First-principles data

Compound, Symmetry, Theory, Remark, Result
tetragonal TiMnAl2, "P4/mmm, tetragonal", r²SCAN, doubtful, volume of the conventional unit cell (4 atoms) 59.78 Å³; volume per atom 14.94 Å³
orthorhombic CuMg2O3, "Immm, orthorhombic", r2SCAN+U, -, cell volume 112.1 Å³; number of atoms in the cell 12; volume per atom 9.340 Å³
CsCl-type MgPd, Pm-3m, EAM (force field), -, cell volume V (2 atoms) 35.90 Å³
hexagonal Pd2Si, "P-62m, hexagonal", GGA-PBE, -, unit cell volume 129.9 Å³; number of formula units Z 3
orthorhombic MoCoIr, "Imma, orthorhombic", SevenNet-l3i5 (machine-learned potential), -, unit-cell volume (12 atoms) 165.2 Å³
orthorhombic Ba2ZnAsBi, "Cmc21, orthorhombic", r²SCAN, -, cell volume (20 atoms) 697.5 Å³
tetragonal NaAlSi, "P4/nmm, tetragonal", LDA, -, unit-cell volume 118.8 Å³; number of atoms in the cell 6
monoclinic Zn2GaAl, "C2/m, monoclinic", r2SCAN+SOC, -, volume of the unit cell (8 atoms) 123.8 Å³